First-principles data

[r2SCAN meta-GGA] HgCdS2 (Cm): unit-cell volume = 412.9 Å³, number of formula units Z = 4
[r2SCAN meta-GGA] Na3TlO2 (Pnma): cell volume (Z = 4) = 408.0 Å³
[r2SCAN meta-GGA] Lu2O3 (lutetia) (R-3c): unit cell volume (hexagonal axes) = 407.7 Å³, number of formula units Z = 6
[PBE+D3(BJ)] Bi2Sb6SeSTe10 (Pm): unit cell volume = 615.3 Å³, number of atoms in the cell = 20, volume per atom = 30.77 Å³